DFT results

## cubic AcP (actinium phosphide) [Fm3̄m]
r2SCAN results
unit cell volume: 251.7 Å³
number of formula units Z: 4

## orthorhombic AgK₃H₄ [Imm2]
PET-MAD-S 1.6 (machine-learned potential) results
unit cell volume (Z = 2): 307.3 Å³

## Nb2WCrN4 [Amm2]
PBEsol results
cell volume (16 atoms): 158.7 Å³
volume per atom: 9.919 Å³

## orthorhombic MgCaGe [Pnma]
r2SCAN results
unit cell volume: 277.4 Å³
number of formula units Z: 4